Computed values

In<sub>2</sub>SnTe [P-4m2] was studied in r²SCAN, where its bulk modulus K equals 36 GPa.
full-Heusler TiMnRh<sub>2</sub> was studied in r²SCAN + spin-orbit coupling, where its titanium orbital moment m<sub>orb</sub> for S ∥ a equals 0.003 Bohr magnetons, its manganese orbital moment m<sub>orb</sub> for S ∥ a equals 0.009 Bohr magnetons and its rhodium orbital moment m<sub>orb</sub> for S ∥ a equals 0.019 Bohr magnetons.
Within r²SCAN, Nb<sub>2</sub>Co<sub>3</sub>Zn [P6<sub>3</sub>/mmc] (remark: metallic, and in good metals electrons carry most of the heat) is found to have a Pugh ratio (K/G) of 2.70, a speed of longitudinal sound waves of 5.59 km/s, a transverse acoustic velocity of 2.78 km/s, an average elastic wave velocity v<sub>m</sub> of 3.12 km/s, a θ<sub>Debye</sub> of 389 K and a minimum lattice thermal conductivity of 1.1 W/(m·K).
Ba<sub>4</sub>LaMn<sub>3</sub>O<sub>12</sub> [R-3m] (T/K = 300) was studied in r²SCAN+U (remark: metallic, and in good metals electrons carry most of the heat; the lattice part leaves out scattering by electrons, so may be too high), where its lattice thermal conductivity along the a axis within a single 100 nm grain equals 1.2 W/(m·K), its b-axis κ<sub>ph</sub> within one 100 nm crystallite equals 1.2 W/(m·K) and its lattice contribution to the thermal conductivity along c within one grain of size 100 nm equals 1.3 W/(m·K).
Within r²SCAN+rVV10, Ba<sub>2</sub>CaLaSe<sub>4</sub> [P2/m] is found to have a partial DOS of Ba 5d states at E<sub>F</sub> per eV and Ba atom of 0.46, a partial DOS of Ca 3d states at E<sub>F</sub> per eV and Ca atom of 0.17, a partial DOS of La 5d states at E<sub>F</sub> per eV and La atom of 0.73, a partial DOS of La 4f states at E<sub>F</sub> per eV and La atom of 0.10 and a partial DOS of Se 4p states at E<sub>F</sub> per eV and Se atom of 0.031.
Mg<sub>6</sub>IrAu<sub>5</sub> [Cmmm] was studied in r²SCAN, where its elastic stiffness C11 equals 175 GPa, its elastic stiffness C12 equals 39.6 GPa, its elastic stiffness C13 equals 90.1 GPa, its elastic stiffness C22 equals 164 GPa, its elastic stiffness C23 equals 87.8 GPa and its elastic stiffness C33 equals 130 GPa.
Within r²SCAN, Y<sub>2</sub>(CO<sub>3</sub>)<sub>3</sub> [I2<sub>1</sub>3] is found to have a specific heat capacity at 300 K of 0.602 kJ/(kg K).
Within r²SCAN+rVV10, C5H6LiN3O3 [P21/c] is found to have an elastic stiffness C46 of -0.4 GPa.